RuRhGa2 (Fm-3m) by r2SCAN meta-GGA → E_form -0.58 eV atom⁻¹
In5SnSb3Te (P1) by r2SCAN+rVV10 → E_form -0.20 eV atom⁻¹
intermetallic Mo2Mn3Co (No. 166) by r2SCAN meta-GGA → E_form 0.10 eV atom⁻¹
Y2Ti2GeSi (No. 99) by DFT (PBEsol) → E_form -0.74 eV atom⁻¹
antifluorite potassium sulphide by BLYP → E_form -1.20 eV atom⁻¹; vs experiment: formation enthalpy -1.3009 eV/atom (single crystal, 298 K)
ScSI (Pmmn) by HSE06, corrected for spin-orbit coupling → E_form -1.85 eV atom⁻¹
VCrCo2 (P4/mmm) by r2SCAN meta-GGA → E_form -0.03 eV atom⁻¹
Sr3Au2Ge2 (strontium gold germanide) (No. 12) by r2SCAN meta-GGA → E_form -0.74 eV atom⁻¹
intermetallic MoWIrPt5 (No. 38), superlattice period 1 + 1 by DFT-LDA (remark: doubtful: it includes the strain energy of another functional's geometry) → E_form -0.23 eV atom⁻¹
C49 zirconium disilicide by RPBE → E_form -0.63 eV atom⁻¹; vs experiment: formation enthalpy -162 kJ/mol
CsAuPSeS2 (No. 12) by r2SCAN+rVV10 → E_form -0.68 eV atom⁻¹
ScInN2 (scandium indium nitride) (No. 164) by r2SCAN+rVV10 → E_form -1.12 eV atom⁻¹